Within LDA, Ge2CdBr6 (space group No. 162) is found to have a volume of 26.3 Å³/atom. ordered In0.5Al0.5N (space group No. 122) was studied in r²SCAN, where its volume equals 12.7 Å³/atom. Cu5Pd4 (space group No. 164) (no spin) was studied in r²SCAN, where its volume equals 13.1 Å³/atom. Within r²SCAN+rVV10, C14H8Li2O4 (space group P21/c) is found to have a volume of 9.3 Å³/atom. Within r²SCAN, Sc2S (space group No. 186) is found to have a volume of 20.7 Å³/atom. ordered In0.25Ga0.75Sb0.25As0.75 (space group No. 6) was studied in r²SCAN, where its volume equals 25.7 Å³/atom. Within r²SCAN, Ga6ZnON6 (space group No. 173) is found to have a volume of 11.5 Å³/atom. ordered LiNbSe1.5Te0.5 (space group No. 156) was studied in GGA-PBEsol, where its volume equals 18.7 Å³/atom. Within r²SCAN, AlGaZnNi (space group No. 216) is found to have a volume of 13.3 Å³/atom. SbAs2TeSe2 (space group No. 164) was studied in r²SCAN+D4, where its volume equals 26.1 Å³/atom. CdRb2P2Se6 (space group No. 14) was studied in r²SCAN+rVV10, where its volume equals 29.1 Å³/atom. Within r²SCAN+U, CuLi2O3 (space group No. 12) is found to have a volume of 8.3 Å³/atom.